DFT results

Task: estimate the PBEsol result for ZrTaSi2 (No. 26).
Answer: density of states within about 0.2 eV of the Fermi level 0.438 states/eV per atom

Q: What does PBE give for Sc3GeB (No. 221)?
A: The volume is 19 Å³ per atom.

Q: What does LDA give for C (carbon) (No. 166) (+2.4% biaxial strain in the (0001) plane, other dimensions held)?
A: The energy relative to the unstrained cell is 36.85 meV/atom and the mean in-plane stress, positive in tension is 27.29 GPa.

Task: estimate the vdW-DF3-opt2 result for Sr3CdCl8 (No. 166).
Answer: density 3.17 g/cm³